Simulation summary

Within r²SCAN, PbSiC2 (space group Pmm2) (at 2 GPa) is found to have a density of states within about 0.2 eV of the Fermi level of 0.306 states/eV per atom.
CdZnSn2As4 (space group I-4) (at 1.5 GPa) was studied in HSE06, where its volume equals 26.3 Å³/atom.